Computed values

r2SCAN+U predicts that cubic Sr₂MnAlO₆ (space group Fm3̄m) has a bare intraband plasma frequency ħω_p of 2.35 eV, a position of the lowest plasmon resonance of 1.28 eV, a transparency window width above the plasmon energy of 1.77 eV, a percentage of solar radiation absorbed by an opaque slab of 74 %, a VLT (10 nm film) of 96 % and an avg. Im ε_inter for λ from 800 to 2500 nm of 1.7.
DFT-r2SCAN gives tetragonal NiAu₃ (space group I4/mmm) a bare intraband plasma frequency ħω_p of 5.04 eV, a plasmonic quality factor −ε1/ε2 at 633 nm of 0.39, a percentage of solar radiation absorbed by an opaque slab of 32 %, a VLT (10 nm film) of 24 % and an avg. Im ε_inter for λ from 800 to 2500 nm of 45.
DFT-r2SCAN predicts that hexagonal PdAg₆Au (space group P6̄m2) has a bare intraband plasma frequency ħω_p of 6.91 eV, an unscreened plasma energy (minimum over polarisation directions) of 6.58 eV, a plasmonic quality factor −ε1/ε2 at 633 nm of 1.6, a percentage of solar radiation absorbed by an opaque slab of 21 %, a VLT (10 nm film) of 43 % and a width of the energy range where the principal components of Re ε differ in sign of 0.00 eV.
DFT-r2SCAN predicts that tetragonal Ti₂V₂Pd (space group I4/mmm) has a bare intraband plasma frequency ħω_p of 4.10 eV, an unscreened plasma energy (minimum over polarisation directions) of 2.57 eV, a position of the lowest plasmon resonance of 10.95 eV, a plasmonic quality factor −ε1/ε2 at 633 nm of 0.25, a percentage of solar radiation absorbed by an opaque slab of 36 % and a VLT (10 nm film) of 21 %.
DFT-r2SCAN gives monoclinic V₂RuGe (space group P2₁/m) a bare intraband plasma frequency ħω_p of 3.32 eV, an unscreened plasma energy (minimum over polarisation directions) of 2.08 eV, a position of the lowest plasmon resonance of 20.61 eV, a percentage of solar radiation absorbed by an opaque slab of 41 %, a VLT (10 nm film) of 14 % and a width of the energy range where the principal components of Re ε differ in sign of 0.00 eV.
DFT-r2SCAN gives triclinic Ni₈ZnP₂ (space group P1̄) a bare intraband plasma frequency ħω_p of 3.29 eV, an unscreened plasma energy (minimum over polarisation directions) of 2.70 eV, a position of the lowest plasmon resonance of 18.95 eV, a plasmonic quality factor −ε1/ε2 at 633 nm of 0.26, a percentage of solar radiation absorbed by an opaque slab of 40 % and a VLT (10 nm film) of 28 %.
DFT-r2SCAN gives orthorhombic Ca₂Ni₃Al₉ (space group Cmcm) a bare intraband plasma frequency ħω_p of 3.10 eV, an unscreened plasma energy (minimum over polarisation directions) of 2.32 eV, a position of the lowest plasmon resonance of 15.61 eV, a percentage of solar radiation absorbed by an opaque slab of 44 %, a VLT (10 nm film) of 12 % and a width of the energy range where the principal components of Re ε differ in sign of 0.00 eV.
DFT-r2SCAN predicts that tetragonal Ti₃Cu₄Si₆ (space group I4/mmm) has a bare intraband plasma frequency ħω_p of 3.11 eV, an unscreened plasma energy (minimum over polarisation directions) of 2.17 eV, a position of the lowest plasmon resonance of 18.77 eV, a percentage of solar radiation absorbed by an opaque slab of 43 %, a VLT (10 nm film) of 20 % and a width of the energy range where the principal components of Re ε differ in sign of 0.00 eV.